tetragonal Al2AuLaRh in P4/nmm by r²SCAN => ΔE_hull 38 meV atom⁻¹, cohesive energy (E_coh) 4.91 eV/atom, total density of states (TDOS) at E_F 0.50 per eV per atom, bare Sommerfeld coefficient 5.95 mJ/(mol K²), mass density 8.28 g/cm3, formation energy with SOC -0.940 eV/atom